Computed values

In2Ga2STe3 (space group P3m1) by r²SCAN+D4 (remark: doubtful: it includes the strain energy of another functional's geometry) → enthalpy of formation -0.48 eV atom⁻¹